Crystal; Space group; Method; Result
tetragonal La2Ge2VN5; P-42_1m; r2SCAN; "unit cell volume 323.2 Å³; number of formula units Z 2"
orthorhombic Al4LiSb4Br; Pmn2_1; r2SCAN+rVV10; "unit cell volume (Z = 2) 570.6 Å³; volume per atom 28.53 Å³"
hexagonal YBa; P6_3/mmc; PBEsol; "conventional cell volume 156.4 Å³; number of formula units Z 2; volume per atom 39.09 Å³"
orthorhombic SbP5O14; Pnma; r2SCAN; "cell volume 1026 Å³; number of formula units Z 4"
monoclinic Ag4KCsRb2Te4; C2/m; r2SCAN; "volume of the unit cell (24 atoms) 837.7 Å³; volume per atom 34.91 Å³"
cubic SnTa; F-43m; MACE-MPA-0 (machine-learned potential); "unit cell volume 245.2 Å³; number of atoms in the cell 8; volume per atom 30.66 Å³"
AuInSe2; P-421m; r2SCAN+rVV10; "cell volume 214.5 Å³; number of formula units Z 2"
Li2BaSnTe2Se2; Fmm2; PBEsol; "conventional cell volume 927.0 Å³; number of atoms in the cell 32"
trigonal BaB2F8; P-3m1; LDA; volume of the conventional unit cell (11 atoms) 136.0 Å³
monoclinic GaGeSe; C2/m; r2SCAN+D3(BJ); "volume of the unit cell 288.8 Å³; number of formula units Z 4"
2H-FeCuO2; -; r2SCAN+U; "unit cell volume (8 atoms) 91.36 Å³; volume per atom 11.42 Å³"
MgBeZn4Te6; P3m1; r2SCAN; unit cell volume (12 atoms) 340.9 Å³
LuZrTi2P2; I4mm; PET-OMat-S (machine-learned potential); cell volume (Z = 2) 205.9 Å³
tetragonal Yb4Sb2S; I-42d; r2SCAN; "unit cell volume 750.7 Å³; number of formula units Z 4"
hexagonal Ni2Fe; P-6m2; PET-OMat-S (machine-learned potential); "cell volume 66.40 Å³; number of formula units Z 2"
Sr3PbCl8; I4/mmm; r2SCAN+rVV10; "cell volume V 671.8 Å³; number of formula units Z 2; volume per atom 27.99 Å³"